[PBEsol] CoFe₄V (space group P4/mmm): mean spin polarisation of a current that phonons alone scatter = 44 %, largest spin polarisation along any direction of a current that phonons alone scatter = 51 %, size of the mean spin polarisation of a current that phonons alone scatter = 44 %, phonon-limited resistivity at 300 K along the best direction = 11.43 μΩ cm